DFT results

MACE-MPA-0 (machine-learned potential) run on tetragonal VIn₂FCl₄ (space group No. 123) finished: unit cell volume = 222.8 Å³, number of atoms in the cell = 8, volume per atom = 27.85 Å³
HSE06+D3(BJ) run on In4Se3S (space group R3m) finished: cell volume (hexagonal axes) = 657.4 Å³, number of atoms in the cell = 24
r²SCAN run on Y2ScNi2 (space group R-3) finished: volume of the unit cell (hexagonal axes, Z = 9) = 946.8 Å³
GGA-PBEsol run on ilmenite CdTiO3 (space group R-3) finished: unit cell volume (hexagonal axes, 30 atoms) = 353.3 Å³
r²SCAN run on cubic intermetallic NbMnCo₄ (space group No. 216) finished: cell volume (Z = 4) = 297.4 Å³
LDA run on Nb (space group Im-3m) finished: unit-cell volume (2 atoms) = 34.20 Å³
rev-vdW-DF2 run on cubic strontium zirconate (space group No. 221) finished: unit-cell volume = 72.46 Å³, number of formula units Z = 1, volume per atom = 14.49 Å³
r2SCAN+D4 run on Na3Ba2CaP2Sb (space group Amm2) finished: cell volume = 508.2 Å³, number of atoms in the cell = 18, volume per atom = 28.23 Å³
PET-MAD-S 1.6+D3(BJ) (machine-learned potential) run on rhombohedral Cd₂SeTe (space group No. 160) finished: volume of the unit cell (hexagonal axes) = 377.2 Å³, number of atoms in the cell = 12, volume per atom = 31.43 Å³
GGA-PBE run on tetragonal intermetallic Ni₄Be₂Al₃ (space group No. 139) finished: conventional cell volume (18 atoms) = 198.0 Å³
rSCAN run on fluorite-type copper dialuminide finished: cell volume (12 atoms) = 188.4 Å³, volume per atom = 15.70 Å³
r²SCAN run on rhombohedral calcium zinc oxide CaZnO₂ (space group No. 166) finished: unit-cell volume (hexagonal axes, 12 atoms) = 138.5 Å³, volume per atom = 11.54 Å³
GGA-PBEsol run on orthorhombic titanium monosilicide (space group No. 65) finished: cell volume V (Z = 2) = 56.61 Å³
PET-OMat-S (machine-learned potential) run on orthorhombic intermetallic MnFe₈Pd₂Ni (space group No. 25) finished: conventional cell volume (12 atoms) = 147.1 Å³
r2SCAN+U run on rhombohedral iron platinum fluoride FePtF₆ (space group No. 148) finished: conventional cell volume (hexagonal axes, Z = 3) = 303.6 Å³
r2SCAN+rVV10 run on tetragonal cadmium zinc tin arsenide CdZnSn₂As₄ (space group No. 82) finished: volume of the conventional unit cell = 422.9 Å³, number of formula units Z = 2, volume per atom = 26.43 Å³
HSE run on Y2S2Se (space group C2/m) finished: unit cell volume = 539.1 Å³, number of formula units Z = 4
r²SCAN run on tetragonal lanthanum manganese palladium silicide LaMnPdSi₂ (space group No. 119) finished: unit cell volume (10 atoms) = 184.3 Å³
r2SCAN+U+rVV10 run on rhombohedral nickel iodide NiI₃ (space group No. 148) finished: unit cell volume (hexagonal axes) = 769.0 Å³, number of formula units Z = 6
r²SCAN run on LaNb3O9 (space group Pnma) finished: unit cell volume (Z = 4) = 633.9 Å³
r²SCAN run on monoclinic TiGeSi (space group No. 15) finished: cell volume V = 178.8 Å³, number of atoms in the cell = 12, volume per atom = 14.90 Å³
r²SCAN run on hexagonal zirconium nickel arsenide Zr₂NiAs₂ (space group No. 194) finished: cell volume (Z = 2) = 175.1 Å³
MACE-MPA-0 (machine-learned potential) run on orthorhombic zirconium lead carbide Zr₃PbC (space group No. 63) finished: volume of the unit cell = 385.8 Å³, number of formula units Z = 4, volume per atom = 19.29 Å³
HSE run on monoclinic WMoSc₂Mg₂O₈ (space group No. 12) (remark: not the ground state) finished: cell volume V = 326.5 Å³, number of formula units Z = 2
r²SCAN run on Y7Co8O24 (space group Cm) finished: volume of the conventional unit cell (78 atoms) = 819.8 Å³
r2SCAN+U run on rhombohedral copper chromium fluoride CuCrF₆ (space group No. 148) finished: cell volume (hexagonal axes) = 265.4 Å³, number of formula units Z = 3, volume per atom = 11.06 Å³
r²SCAN run on tetragonal manganese platinum nickel nitride Mn₆PtNiN₂ (space group No. 123) finished: unit-cell volume = 101.8 Å³, number of atoms in the cell = 10, volume per atom = 10.18 Å³
r²SCAN run on ZrSi3C4 (space group P-4m2) finished: unit cell volume = 93.99 Å³, number of formula units Z = 1, volume per atom = 11.75 Å³
SG4 run on tetragonal bismuth oxyselenide (space group No. 139) finished: conventional cell volume = 181.0 Å³, number of atoms in the cell = 10
PBE+U run on trigonal GaCuOTe (space group No. 156) finished: unit cell volume = 76.46 Å³, number of atoms in the cell = 4
r2SCAN+U run on orthorhombic promethium nickel oxide PmNiO₃ (space group No. 62) finished: unit cell volume = 221.0 Å³, number of atoms in the cell = 20, volume per atom = 11.05 Å³
PET-MAD-S 1.6 (machine-learned potential) run on trigonal calcium cadmium arsenide CaCd₅As₄ (space group No. 164) finished: unit cell volume (10 atoms) = 237.1 Å³, volume per atom = 23.71 Å³